SrLaCuOsO6 (P1) | r2SCAN meta-GGA | electron effective mass at 6° from the a axis 2.6 m_0 | m_e* at 7° from b 8.2 m_0 | effective mass of electrons at an angle of 4° to the normal of the ab plane 41 m_0
W0.361Mo0.639Se2 (#194), random-alloy phase | HSE06 hybrid DFT | energy separation between the VBM and the lowest conduction band at the K point 1.60 eV
Al4 Pt2 Sc1 (#62) | r2SCAN meta-GGA | free-carrier plasma frequency 4.06 eV | square root of the mean-square Fermi velocity 4.83 ×10⁵ m/s | electrical resistivity times electron MFP 15.5 ×10⁻¹⁶ Ω m² | lowest plasma frequency ω_p 2.09 eV | ω_p,max 5.99 eV | ρλ product along the best axis 7.70 ×10⁻¹⁶ Ω m²
Cd1 Mg1 Te6 Zn4 (#8) | DFT (PBEsol) | orientationally averaged effective hole mass (harmonic average) 0.249 m_0
amorphous Ga50Si30W20 oxide | r2SCAN+rVV10 (remark: a learned potential made the glass; this method failed its lab check; its conductivities tend to be low) | vibrational thermal conductivity at 600 K in the Allen–Feldman model 0.638 W/m·K
CdMoTe2 (Cm) | r2SCAN+rVV10 | ΔH_f -0.3 eV atom⁻¹
C2 Si1 V5 (#140), (001) face, terminated by 2 V over VC2 | r2SCAN meta-GGA | work function Φ 4.3 eV
Ag2 Cs2 Te4 Ti1 (#21) | r2SCAN+rVV10 | energy above the convex hull 0.0 meV per atom | E_coh 3.40 eV atom⁻¹ | ρ 5.46 g/cm3 | energy of formation including the spin-orbit interaction -0.863 eV atom⁻¹
Cr1 Mg2 O6 W1 (#1) | r2SCAN+U | average volume of magnesium atoms by Bader partitioning 4.7 Å³ | average volume of chromium atoms by Bader partitioning 7.8 Å³ | average volume of tungsten atoms by Bader partitioning 9.6 Å³ | average volume of oxygen atoms by Bader partitioning 12.8 Å³
Hf1 Ir4 Zn2 Zr1 (#123) | r2SCAN meta-GGA | electronic DOS at the Fermi energy 0.074 per eV per atom
ErAgSi (P-62m) | r2SCAN meta-GGA | closest Ag–Si contact distance 2.66 Å | closest Er–Si contact distance 2.91 Å
C1 Ga1 Sn1 Ti2 (#160) | r2SCAN meta-GGA | ρ 6.17 g/cm3 | energy relative to the most stable decomposition products 57 meV per atom | E_coh 5.24 eV atom⁻¹ | D(E_F) 0.38 per eV per atom
In1 O4 W1 (#65), T/K = 300 | r2SCAN+U | median mean free path of heat-carrying phonons 54 nm | thermal-conductivity-weighted median phonon group velocity 3.2 km/s | τ_median of heat-conducting phonons 15 ps
B1 Cl3 Rb1 (#58) | r2SCAN+rVV10 | energy above the convex hull 16 meV per atom | E_coh 3.82 eV atom⁻¹ | ρ 2.78 g/cm3
Ag1 Al2 Ti1 (#99), (110) face, film 6.3 angstroms in thickness | DFT-LDA | work function Φ 4.3 eV
Y3MgN (Pm-3m) | r2SCAN meta-GGA | closest Y–N contact distance 2.44 Å | closest Y–Mg contact distance 3.45 Å
B4 Cr1 Nb1 (#71) | r2SCAN meta-GGA | absorption cross section per unit volume of a small sphere in water from 400 to 700 nm 16 μm²/μm³ | absorption cross section per unit volume of a small sphere in water from 700 to 1350 nm 3.8 μm²/μm³
Ag4 Ni1 Pa1 (#11) | r2SCAN meta-GGA | atomic volume 17 Å³/atom
Ga5PAs2Sb2 (Imm2) | PET-OMat-S (machine-learned potential) | minimum optical phonon frequency ω_min at the Γ point (imaginary modes negative) 53.08 1/cm
Ba1 Cu2 (#141) | r2SCAN meta-GGA | principal EFG component V_zz at the Ba site 5.68 ×10²¹ V/m² | EFG asymmetry parameter η at the Ba site 0.00 | Ba quadrupolar coupling constant C_Q (absolute value) 32.4 MHz | Ba NQR frequency ν_NQR (highest line) 16.2 MHz | principal EFG component V_zz at the Cu site 5.28 ×10²¹ V/m² | EFG asymmetry parameter η at the Cu site 0.01
film of a-Al0.6Ti0.4O1.24N0.31 on GaN | dielectric-dependent PBE0 (remark: a learned potential made the glass) | calculated insulator band gap 4.671 eV
CoGe(BO3)2 (R-3), at 300 K | r2SCAN+U | 3rd-order/2nd-order force ratio in percent for thermal displacements with classical statistics 12 | Γ_4ph as a percentage of Γ_total for heat-carrying phonons 4 | percent of lattice heat conduction due to interband phonon tunneling 1
Na1 Rh1 Se3 U1 (#63) | r2SCAN meta-GGA | Fermi-level density of states g(E_F) in the presence of SOC 0.46 per eV per atom
La1 Sn1 Ti2 (#63) | r2SCAN meta-GGA | Sn 5s PDOS per atom integrated over occupied states 1.4 | band center ε_5s − E_F of occupied Sn states -7.31 eV | Sn 5p PDOS per atom integrated over occupied states 3.2 | band center ε_5p − E_F of occupied Sn states -1.90 eV
Ge4 S3 Se1 (#2), Fe_Ge center, site multiplicity 2, Wyckoff letter i, coordinates 0.38, 0.25, 0.88 | HSE06 hybrid DFT (remark: further charges may be stable) | (−2/0) charge transition level above the VBM 1.40 eV | (−2/0) charge transition level below the CBM 0.24 eV
YbPdGa2 (Cmcm) | r2SCAN meta-GGA | root-mean-square displacement of gallium atoms along a at 298 K 0.101 Å | rms displacement of Ga along the b axis at 298 K 0.106 Å | √⟨u_c²⟩ of Ga at 298 K 0.086 Å
K2VSeS2 (P-1) | r2SCAN+rVV10 | hole eff. mass (a direction) 1.7 m_0 | effective mass of holes at an angle of 7° to [01−1] 17 m_0 | effective mass of holes at an angle of 17° to [1−1−1] 42 m_0
gallium phosphite (#176) | r2SCAN meta-GGA | m_e* in the ab plane 0.93 m_0 | electron effective mass along c 0.74 m_0
GaAlP2 (R3m), P vacancy, site 3a at 0 0 0.62 | r2SCAN with HSE06 band edges (remark: further charges may be stable) | emission bandwidth at 300 K for hole capture by a center of charge 0 0.36 eV
Al1 Ga1 Mn4 (#2), (010) face, terminated by Ga over Mn | r2SCAN meta-GGA | work function Φ 4.4 eV
Pd2 Si1 Zr1 (#63) | r2SCAN meta-GGA | R at λ = 450 nm 51 % | R at λ = 550 nm 53 % | R at λ = 633 nm 52 % | R at λ = 650 nm 52 %
strontium trisulfide (#41), under biaxial strain of -1.2% in the (001) plane | GLLB-SC | average electron effective mass 0.84 m_0